First-principles data

rock salt CaSe was studied in PBEsol+D3, where its conventional cell volume (8 atoms) equals 200.4 Å³.
ClHLi2 in R-3m was studied in r²SCAN, where its conventional cell volume (hexagonal axes, Z = 3) equals 157.8 Å³.
Within r²SCAN, β-Ag3O4V is found to have a volume of the conventional unit cell (16 atoms) of 242.6 Å³.
Be3Os in I4/mmm was studied in r²SCAN, where its volume of the unit cell (Z = 2) equals 75.68 Å³.
Co4AlSi3Ge4 in I-42m was studied in r²SCAN, where its unit cell volume (24 atoms) equals 328.8 Å³.
YI3 in P-31m was studied in PBE+D3(BJ), where its volume of the conventional unit cell (Z = 2) equals 329.8 Å³.
Within PET-OMAD-S (machine-learned potential), CSiZr2 in P6_3/mmc is found to have a unit cell volume of 126.3 Å³ and a number of atoms in the cell of 8.
Within PET-OMAD-S (machine-learned potential), Cd3GaPt2 in Pn-3m is found to have a cell volume V (Z = 2) of 244.4 Å³.
CrGaMn2 in P4/mmm was studied in r²SCAN, where its conventional cell volume (Z = 1) equals 58.04 Å³.
CMo2N2Ti in I4mm was studied in r²SCAN, where its unit cell volume (12 atoms) equals 122.9 Å³ and its volume per atom equals 10.24 Å³.
Cd3SeTe2 in Imm2 was studied in PET-OMat-S (machine-learned potential), where its cell volume (Z = 2) equals 409.1 Å³.
Within r²SCAN, B5CK in Pm is found to have a unit-cell volume (Z = 3) of 209.8 Å³ and a volume per atom of 9.990 Å³.
CaLa2Y2 in P4/mbm was studied in r²SCAN, where its volume of the conventional unit cell (10 atoms) equals 368.7 Å³ and its volume per atom equals 36.87 Å³.
Within GGA-PBEsol, CuO3Ta in C2/m is found to have a unit cell volume of 551.9 Å³ and a number of atoms in the cell of 40.
Cd5HgSSe5 in R3 was studied in r²SCAN, where its volume of the unit cell (hexagonal axes) equals 1021 Å³ and its number of formula units Z equals 3.
Nb3Pt2Ta5 in Amm2 was studied in GGA-PBEsol, where its cell volume equals 340.7 Å³ and its number of formula units Z equals 2.
B2MnO4 in Pbcn was studied in r2SCAN+U+rVV10, where its unit cell volume (Z = 4) equals 280.6 Å³.
Within r²SCAN, Mg3CdS4 in Pmn21 is found to have a unit cell volume (16 atoms) of 371.7 Å³.
Within GFN1-xTB (tight binding), CSi3 in P3m1 is found to have a unit cell volume (4 atoms) of 65.14 Å³.
Within r²SCAN, Sc4NbC4 in C2/m is found to have a unit cell volume (Z = 4) of 499.0 Å³.
Within r2SCAN+rVV10, RhTe4Zr in P-3m1 is found to have a unit-cell volume of 164.4 Å³ and a number of formula units Z of 1.
Cd2MgTe3 in Cc was studied in PET-MAD-S 1.6 (machine-learned potential), where its conventional cell volume (24 atoms) equals 831.1 Å³ and its volume per atom equals 34.63 Å³.
Within GGA-PBEsol, O8TiVW2 in Cm (remark: doubtful: it relaxed to a cell whose proportions differ from the given one's by over 8%) is found to have a cell volume of 253.1 Å³ and a number of formula units Z of 2.
Ge2IrY2 in C2/m was studied in r²SCAN, where its volume of the unit cell equals 414.6 Å³ and its number of formula units Z equals 4.
GaSiTe in R-3m was studied in r2SCAN+D4, where its cell volume (hexagonal axes) equals 484.0 Å³ and its number of formula units Z equals 6.
Within r²SCAN, GeSi3Sn4 in P3m1 is found to have a volume of the conventional unit cell of 219.3 Å³ and a number of formula units Z of 1.
Ni3PtSi8 in Pm-3m was studied in GFN1-xTB (tight binding), where its cell volume V (Z = 1) equals 188.3 Å³.
MnMo2O12Sc2 in Pbcn was studied in r²SCAN, where its unit cell volume equals 1170 Å³ and its number of atoms in the cell equals 68.
SSe7Sn4 in R3m was studied in PET-OMat-S (machine-learned potential), where its volume of the conventional unit cell (hexagonal axes) equals 984.8 Å³ and its number of atoms in the cell equals 36.
Within r2SCAN+rVV10, CoRb2S4V in Fddd is found to have a volume of the conventional unit cell (64 atoms) of 1658 Å³.
Within HSE, Nb3Fe2Pd in P4/mmm (remark: doubtful) is found to have a volume of the unit cell of 94.04 Å³ and a number of formula units Z of 1.
C4Ge3Si7 in Imm2 was studied in GGA-PBEsol, where its cell volume equals 393.5 Å³ and its number of atoms in the cell equals 28.